[PET-OMAD-S (machine-learned potential)] Li6SbAs [P-3m1], 2 + 2 superlattice: atomic volume = 17.5 Å3/atom
[r²SCAN] La2PdZn [P21/m]: elastic tensor component C46 = -1.4 GPa
[r²SCAN] Ti2NbRh2Al5 [P4/mbm]: reflectivity for light of wavelength 450 nm = 49 %, reflectivity for light of wavelength 550 nm = 55 %, reflectivity for light of wavelength 633 nm = 56 %, reflectivity for light of wavelength 650 nm = 56 %
[HSE] BaAl2Te4 [P4/nbm], aluminum on the tellurium site (remark: further charges may be stable): (3+/+) CTL above the VBM = 0.70 eV, (3+/+) CTL below the CBM = 1.56 eV, (+/0) CTL above the VBM = 1.43 eV, donor ionization energy (+/0) = 0.83 eV, acceptor ionization energy (0/-) = 1.91 eV, (0/-) CTL below the CBM = 0.34 eV
[r²SCANh] wurtzite mercury sulfide: calculated band gap Eg = 0.38 eV [experiment: HgS (hexagonal, P3121): band gap 2.0 eV (300 K)]
[r²SCAN+rVV10] Al (111) on Ba5Ta4O15 (0001), coincidence cell 2: minimum distance across the interface d_min = 1.81 Å, potential step due to the interface dipole = 1.78 eV
[HSE06+BSE] K3AsS4 (potassium thioarsenate) [I-43m]: electron–hole binding energy of the lowest direct excitonic state = 1.148 eV
[r²SCAN with HSE06 band edges] RhSi in contact with ZnO (10-10) (remark: this method failed its lab check): Schottky barrier height for electrons = -0.11 eV, Schottky barrier height for holes = 2.61 eV